Formula & Theory & Remark & Density [g/cm³] \\
\hline
amorphous As50Sn15Te35 & r²SCAN+rVV10 & a learned potential made the glass & 5.54 \\